| formula | space group | case | theory | remark | result |
|---|---|---|---|---|---|
| CaMgPt2Al2 | P-3m1 | - | r²SCAN | - | nearest neighbours (Pt–Al) 2.53 Å; nearest neighbours (Mg–Al) 2.83 Å; nearest neighbours (Ca–Pt) 3.27 Å |
| Ag5In | R32, rhombohedral | point defect Cd_In, sublattice concentration 1/4 | GGA-PBEsol | - | density of states within about 0.4 eV of the Fermi level 0.256 states/eV per atom |
| Fr2FeF6 | I4/mmm | - | r2SCAN+U | - | mean electron effective mass 9.90 m_e |
| Al5N2As3 | I-4m2, tetragonal | - | r²SCAN | - | volume 16.8 Å³/atom |
| HfTi2SiC4 | P3m1, trigonal | point defect In_Ti (site 1 of 2), sublattice concentration 1/8 | vdW-DF-cx | doubtful: the moment doesn't fit the electron count, so bands are partly filled on this k-mesh | calculated widest gap near the Fermi level 1.049 eV; calculated gap between filled and empty levels 0.000 eV |
| Mo6GaSi | Pm-3, cubic | - | r²SCAN | - | volume 14.8 Å³/atom |
| CrRhGeO6 | P42nm | at 600 K | r2SCAN+U | - | median free path (heat carriers) 40 nm; median speed (heat carriers) 4.3 km/s; median lifetime (heat carriers) 7.4 ps |
| Bi2MgTiO6 | R3 | - | r²SCAN | - | largest shear thickness coupling k2 58.5 %; largest clamped film e31f 6.57 C/m²; largest harvesting figure 59.0 GPa |
| CdIn2SiAs4 | I-42m | at 600 K | r2SCAN+rVV10 | - | median free path (heat carriers) 94 nm; median speed (heat carriers) 2.2 km/s; median lifetime (heat carriers) 35 ps |
| WMoS4 | Amm2, orthorhombic | point defect F_S, Wyckoff 4d, x = 0, y = 0.12, z = 0.33, most favourable chemical potentials for this defect | r2SCAN+rVV10 with HSE06 band edges | - | formation energy with Fermi level in mid gap 1.49 eV |
| Cu3(AsO4)2 | P-1 | at 600 K | r²SCAN | - | median speed (heat carriers along the worst direction) 1.1 km/s; median lifetime (heat carriers along the worst direction) 4.0 ps |
| WCoSi | F-43m, cubic | - | LDA | - | density of states within about 0.2 eV of the Fermi level 1.357 states/eV per atom; mean Fermi velocity 2.299 10⁵ m/s |